Simulation summary

| crystal | space group | functional | K_0 [GPa] |
|---|---|---|---|
| Fe3Ir | Pm-3n | PBEsol | 183 |
| Rh3HfGe2 | P6_3/mmc, no. 194 | r2SCAN | 208 |